Simulation summary

Crystal & Space group & Theory & Result \\
\hline
Ac1 N3 Zn3 & P6_3/m & r2SCAN & per-atom electron population of the occupied N(2p) states 4.5; nitrogen 2p band centre (filled states only, valence band top at zero) -2.78 eV \\
Ga1 La1 Sn1 & P3m1 & r2SCAN & per-atom electron population of the occupied Ga(4p) states 2.1; DOS-weighted average of E − EF over occupied Ga 4p states -3.08 eV; per-atom electron population of the occupied Sn(5s) states 1.2; DOS-weighted average of E − EF over occupied Sn 5s states -7.95 eV; per-atom electron population of the occupied Sn(5p) states 2.7; DOS-weighted average of E − EF over occupied Sn 5p states -2.87 eV \\
Al3 La2 Si4 & Cmce & r2SCAN & per-atom electron population of the occupied La(5d) states 2.3; DOS-weighted average of E − EF over occupied La 5d states -3.34 eV; per-atom electron population of the occupied La(4f) states 0.2; DOS-weighted average of E − EF over occupied La 4f states -1.84 eV; per-atom electron population of the occupied Al(3p) states 1.9; DOS-weighted average of E − EF over occupied Al 3p states -4.66 eV \\
Ni2Pd2Pt5 & C2/m & r2SCAN & per-atom electron population of the occupied Ni(3d) states 8.6; DOS-weighted average of E − EF over occupied Ni 3d states -2.31 eV; per-atom electron population of the occupied Pd(4d) states 9.3; DOS-weighted average of E − EF over occupied Pd 4d states -2.96 eV; per-atom electron population of the occupied Pt(5d) states 9.0; DOS-weighted average of E − EF over occupied Pt 5d states -3.38 eV \\
F6 K1 Rb4 & R-3c & r2SCAN & per-atom electron population of the occupied Rb(4p) states 6.0; DOS-weighted average of E − EF over occupied Rb 4p states -7.27 eV; per-atom electron population of the occupied K(3p) states 6.0; DOS-weighted average of E − EF over occupied K 3p states -9.73 eV; per-atom electron population of the occupied F(2p) states 5.7; DOS-weighted average of E − EF over occupied F 2p states -0.67 eV \\
C15H11NO2 & P21 & r2SCAN+rVV10 & per-atom electron population of the occupied C(2p) states 2.7; carbon 2p band centre (filled states only, valence band top at zero) -4.70 eV; per-atom electron population of the occupied H(1s) states 0.7; hydrogen 1s band centre (filled states only, valence band top at zero) -5.49 eV; per-atom electron population of the occupied O(2p) states 4.6; oxygen 2p band centre (filled states only, valence band top at zero) -3.67 eV \\
Rh3 Sc2 Si1 & P6_3/mmc & r2SCAN & per-atom electron population of the occupied Sc(3d) states 1.8; DOS-weighted average of E − EF over occupied Sc 3d states -2.26 eV; per-atom electron population of the occupied Rh(4d) states 8.4; DOS-weighted average of E − EF over occupied Rh 4d states -2.90 eV; per-atom electron population of the occupied Si(3p) states 2.8; DOS-weighted average of E − EF over occupied Si 3p states -4.28 eV \\
Y2AgGa3 & Fmmm & r2SCAN & per-atom electron population of the occupied Ga(4p) states 2.4; DOS-weighted average of E − EF over occupied Ga 4p states -2.66 eV \\